Simulation summary

Formula; Space group; Theory; Cohesive energy [eV atom⁻¹]; Density [g/cm³]
Ce1 Na2 Pu1 Se4; P2/m; r²SCAN+rVV10; 4.50; 5.76
Ge1 P7; P2_1/c; DFT-r2SCAN; 3.39; 2.77